Zr2AuAg [I4/mmm], on the lattice of Zr2AuZn / PBEsol / calculated electronic band gap: 0.00 eV
ZnBe7O8 [C2] / r²SCAN / magnetic moment: 0.00 μB per atom
ordered Hf0.5Zr0.5O2 [Pc], Si-Ta pair (Si_{Hf}–Ta_{Hf}), ordered mixed crystal / HSE06 (remark: some electrons of Si_Hf–Ta_Hf(-4) may be the host's own; Si_Hf–Ta_Hf(-4) may not be converged; some electrons of Si_Hf(-2) may be the host's own) / binding energy E_b (Si_{Hf}²⁻ + Ta_{Hf}²⁻ → (Si_{Hf}-Ta_{Hf})⁴⁻, > 0 is attractive): -0.16 eV
MgSc2In [Pmmm] / HSE06 / cell volume per atom: 22.7 Å^3/atom
RbMn4S8 [R-3m] / r²SCAN / calculated electronic band gap: 0.00 eV
Sc2Pt2Zn3 [C2/m] / r²SCAN / interband ε_2 at 3 eV: 10 / interband ε_2 at 5 eV: 8.9
Ba4LaBi3O12 [Im-3m] / r²SCAN / bare Drude plasma energy: 1.78 eV / lowest plasmon energy ħω_pl: 1.00 eV / transparency bandwidth above the plasmon resonance: 0.57 eV / solar absorptivity of the opaque material: 79 % / daylight transmittance of a 10 nm film: 75 % / average imaginary part of the interband relative permittivity (800–2500 nm): 1.4
In2SiTe [I-42d] / r2SCAN+rVV10 / calculated electronic band gap: 0.84 eV
Sr3SiO5 [P4/ncc], Sb-for-Si substitution, 1/4 substitution / TASK / total magnetic moment per cell: 0.999 Bohr magnetons / largest local magnetic moment (spin contribution): 0.243 Bohr magnetons
LaFe4Sb12 (110) surface [Im-3] / r²SCAN / E_surf: 0.81 J m⁻²
Mg3Pd [P63/mmc] / r²SCAN / free-carrier plasma frequency: 6.81 eV / r.m.s. Fermi speed: 8.72 ×10⁵ m/s / ρ·λ: 9.83 ×10⁻¹⁶ Ω m² / minimum plasma energy ħω_p: 6.78 eV / maximum Drude plasma frequency: 6.86 eV / ρ × λ (best axis): 9.11 ×10⁻¹⁶ Ω m²
La7NiPt4 [Cm] / r²SCAN / main component V_zz of the EFG tensor at Ni: -3.58 ×10²¹ V/m² / η of the EFG at Ni: 0.17 / abs(C_Q) for Ni: 14.0 MHz / highest Ni NQR frequency: 7.05 MHz